{"compound": "MnCr2Se3S", "space_group": "Cm", "method": "DFT-r2SCAN", "highest phonon frequency [cm-1]": 351, "highest longitudinal phonon frequency at gamma [cm-1]": 346, "mean phonon frequency [cm-1]": 186, "Debye temperature of the mean phonon frequency [K]": 356, "widest phonon gap [cm-1]": 0, "zero point energy [meV/atom]": 34.5}
{"compound": "amorphous Ge59Ba22Al13Ti6 oxide", "method": "DFT-r2SCAN", "remark": "a learned potential made the glass", "static dielectric constant": 9.492}